* ordered CuSiAs₀.₅P₁.₅ (space group C2): DFT (r2SCAN) vibrational Helmholtz energy A_vib at 50 K 47 meV per atom, vibrational Helmholtz energy A_vib at 100 K 44 meV per atom, vibrational Helmholtz energy A_vib at 200 K 31 meV per atom, vibrational Helmholtz energy A_vib at 298 K 9 meV per atom, vibrational Helmholtz energy A_vib at 600 K -100 meV per atom, vibrational Helmholtz energy A_vib at 1000 K -302 meV per atom
* L21 Co₂ZrAl, neutral aluminum vacancy defect (Vac_Al), Al-rich: DFT (r2SCAN) (remark: ends as Co on Al's site beside a vacancy of Co) formation energy 3.0 eV
* Ni₃Si(110) (Pm3̄m) grown on LaInO₃(001) (Pnma): r2SCAN+rVV10 (remark: this method failed a lab check: work of separation) work of separation per unit area 2.43 J m-2
* Pd1 Sc2 Sn2 (space group C2/m): DFT (r2SCAN) net μ_spin (SOC) 0.33 μB per formula unit